Calculated properties

formula & space group & theory & result \\
\hline
Ag2Zn4Al & R-3m & r2SCAN meta-GGA & cell volume V (hexagonal axes) 332.6 Å³; number of atoms in the cell 21; volume per atom 15.84 Å³ \\
TiGa2Al & I-4m2 & HSE06 hybrid DFT & unit cell volume (Z = 2) 124.2 Å³ \\